DFT results

compound & space group & functional & remark & result \\
\hline
orthorhombic BaCaMgTe$_2$Se & Cmcm & r²SCAN & - & net magnetic moment 0.00 μB per formula unit \\
ScTaNi2Si2 & Pmn21 & r²SCAN & - & M$_{tot}$ per f.u. 0.00 Bohr magnetons \\
tetragonal Mg$_3$Ga & I4/mmm & r²SCAN & - & magnetic moment 0.00 μB/formula unit \\
cubic LaEu$_3$Pd$_4$ & Im$\bar{3}$m & r²SCAN & - & magnetic moment 21.1 μB per formula unit \\
LaAuGe & P63mc & r2SCAN+rVV10 & - & net magnetic moment 0.00 μB per formula unit \\
monoclinic Nb$_5$Fe$_4$Pd & C2/m & r²SCAN & - & total magnetic moment per formula unit 0.00 μB \\
orthorhombic WFeC & Pnma & r²SCAN & the magnetic order is undecided & net moment 0.00 μB/formula unit \\
tetragonal GeV$_4$Se$_8$ & I$\bar{4}$m2 & r²SCAN & - & net moment 7.65 μB/formula unit \\
cubic Pd$_3$Si & Pm$\bar{3}$m & r²SCAN & - & net magnetic moment 0.00 μB per formula unit \\
NiCoAl2 & P4/mmm & LDA+SOC & - & magnetic moment 0.2 μB/formula unit \\
orthorhombic RbBaPt$_4$ & Cmmm & r²SCAN & - & magnetic moment 0.00 μB per formula unit \\
tetragonal BaIr$_2$GeAs & I4mm & r²SCAN & - & total spin moment 0.00 μB/formula unit \\
monoclinic Na$_3$Be$_2$(N$_3$)N$_2$ & P2$_1$ & r²SCAN & - & net moment per formula unit 0.00 μB \\
trigonal CaMn$_2$As$_2$ & P$\bar{3}$m1 & r²SCAN & - & magnetic moment per formula unit 0.00 μB \\
tetragonal Cs$_2$Ag$_2$TiS$_4$ & P4$_2$/mcm & r²SCAN & - & total spin moment per formula unit 0.00 μB \\
monoclinic RbCaAgSnO$_4$ & P2$_1$/m & r²SCAN & - & M$_{tot}$ 0.00 μB per formula unit \\
WOs3 & Pnma & GGA-PBE & - & net magnetic moment 0.00 μB/formula unit \\
monoclinic Cu$_2$CdSnTeS$_3$ & Cm & r²SCAN & - & total spin moment per formula unit 0.00 μB \\
tetragonal UCuAs$_2$ & P4/nmm & r²SCAN & other calculations of this phase find no net moment & magnetic moment 2.44 μB/formula unit \\
rhombohedral CaLa$_3$Ni$_{14}$ & R3m & r²SCAN & - & net moment per formula unit 3.34 μB \\
cubic MgNiIrIn & F$\bar{4}$3m & GGA-PBEsol & - & M$_{tot}$ 0.00 μB per formula unit \\
cubic Mo$_6$ZnSi & Pm$\bar{3}$ & r²SCAN & - & net magnetic moment 0.00 μB/formula unit \\
cubic Y$_3$MgN & Pm$\bar{3}$m & GGA-PBE & - & net magnetic moment 0.00 μB/formula unit \\
tetragonal Th$_3$As$_4$ & P4/nmm & HSE & - & net magnetic moment 0.00 μB/formula unit \\